Computed values

La₃RhSi₃ (C2/m) by r²SCAN => volume of the unit cell (28 atoms) 664.7 Å³
RuSbTe₄ (Pm) by r2SCAN+rVV10 => unit-cell volume (Z = 12) 2002 Å³, volume per atom 27.81 Å³
VCoSi (Pnma) by r²SCAN => volume of the conventional unit cell (Z = 4) 141.1 Å³
InGa₃Sc₂N₆ (R3) by GGA-PBEsol => unit cell volume (hexagonal axes) 467.8 Å³, number of formula units Z 3, volume per atom 12.99 Å³
YNiMn (Pmma) by PET-OMat-S (machine-learned potential) => volume of the unit cell (6 atoms) 104.9 Å³
Ag₄Al (Immm) by PET-MAD-S 1.6 (machine-learned potential) => unit-cell volume (10 atoms) 168.9 Å³
YNi₂B₂ (C2/c) by r²SCAN => conventional cell volume 240.4 Å³, number of formula units Z 4
CaIr₂Sn₇ (I4/mmm) by GGA-PBEsol => unit-cell volume 459.6 Å³, number of atoms in the cell 20
In₃B₃N₄P₂ (P3m1) by r2SCAN+rVV10 => unit cell volume (12 atoms) 153.7 Å³, volume per atom 12.81 Å³
Sc₅Zr₃N₈ (R3̄m) by r²SCAN => unit cell volume (hexagonal axes, Z = 3) 557.3 Å³
La₂Pt₄GaAl₃ (P4̄m2) by PET-OMat-S (machine-learned potential) => unit cell volume 197.5 Å³, number of formula units Z 1
WTaS₂Se₂ (P6̄m2) by HSE06+D3(BJ) => unit cell volume 111.5 Å³, number of formula units Z 1
dithallium tritelluride (Cc) by r2SCAN+rVV10 => volume of the unit cell (Z = 4) 698.0 Å³
MnSiF7 (P21) by r2SCAN+U+rVV10 => conventional cell volume 229.5 Å³, number of formula units Z 2, volume per atom 12.75 Å³
LiAlC (R3̄m) by r2SCAN+rVV10 => unit cell volume (hexagonal axes) 184.3 Å³, number of formula units Z 6
YInSe3 (P21/m) by r²SCAN => unit cell volume 309.9 Å³, number of atoms in the cell 10, volume per atom 30.99 Å³
EuMg₂La (Fm3̄m) by r²SCAN => unit cell volume 508.5 Å³, number of atoms in the cell 16, volume per atom 31.78 Å³
NaCaPuF₆ (P3) by r²SCAN => unit cell volume 116.6 Å³, number of formula units Z 1, volume per atom 12.96 Å³
Zn₂In₂NbN₅ (P2₁) by r²SCAN => volume of the unit cell (40 atoms) 548.4 Å³, volume per atom 13.71 Å³
Ba₂BiInSe₅ (Cmc2₁) by r2SCAN+D3 => cell volume V (36 atoms) 1094 Å³
Hf₃MnO (Pm3̄m) by MACE-MPA-0 (machine-learned potential) => unit cell volume (5 atoms) 86.10 Å³
cubic scandium fluoride by HSE => cell volume 65.60 Å³, number of atoms in the cell 4
potassium tetrabromopalladate(II) (I4/mmm) by PW91 => cell volume (Z = 2) 458.5 Å³
NiCuGa₂ (I4̄m2) by SCAN+rVV10 => unit cell volume (8 atoms) 98.01 Å³